We ran SG4 on tetragonal Ga₄Cu₄Ca₃ (I-42m) and found that its D(E) averaged from about 0.4 eV below to about 0.4 eV above EF is 0.464 states/eV per atom. We ran DFT-r2SCAN on orthorhombic MoTaZr₂Ge₂ (Pmc2₁) and found that its D(E) averaged from about 0.4 eV below to about 0.4 eV above EF is 0.299 states/eV per atom. We ran OFR2 on rhombohedral ZnAu₂PtSc₄ (R-3m) and found that its D(E) averaged from about 0.4 eV below to about 0.4 eV above EF is 0.679 states/eV per atom. When neutral antisite palladium on the germanium sublattice (PdGe) in tetragonal PdY₂Ge₂ (P4/mbm) (30 atoms per supercell) is calculated with DFT-r2SCAN, the D(E) averaged from about 0.4 eV below to about 0.4 eV above EF is 0.550 states/eV per atom. When orthorhombic AuPd₂Ca₃ (Cmmm) is calculated with DFT-PBEsol, the D(E) averaged from about 0.4 eV below to about 0.4 eV above EF is 0.363 states/eV per atom. We ran HSE06+D3(BJ) on triclinic Pt₅Se₇STe₂ (P1) (middle dopant pair) and found that its D(E) averaged from about 0.4 eV below to about 0.4 eV above EF is 0.166 states/eV per atom. When substitutional cadmium on the gold site (CdAu) in tetragonal AuNb₃ (P4/mmm) (1 in every 8 substituted) is calculated with DFT (LDA), the D(E) averaged from about 0.4 eV below to about 0.4 eV above EF is 0.898 states/eV per atom. We ran DFT-HSE06 on trigonal ordered Ta₀.₅Nb₀.₅C (P31m) and found that its D(E) averaged from about 0.4 eV below to about 0.4 eV above EF is 0.335 states/eV per atom. When Sc4Ni2ZnGa (R-3m) is calculated with optPBE-vdW, the D(E) averaged from about 0.4 eV below to about 0.4 eV above EF is 0.772 states/eV per atom. We ran vdW-DF2 on CaFe2O4-type Ti₂NaO₄ and found that its D(E) averaged from about 0.4 eV below to about 0.4 eV above EF is 0.543 states/eV per atom, its spin polarization near EF is 49.71 % and its maximum spin magnetic moment on a single atom is 0.454 Bohr magnetons. We ran r²SCAN+SOC on tetragonal LuGeS (P4/nmm) and found that its D(E) averaged from about 0.4 eV below to about 0.4 eV above EF is 0.267 states/eV per atom. When monoclinic PtPdV₄ (P2/m) is calculated with vdW-DF2, the D(E) averaged from about 0.4 eV below to about 0.4 eV above EF is 1.177 states/eV per atom.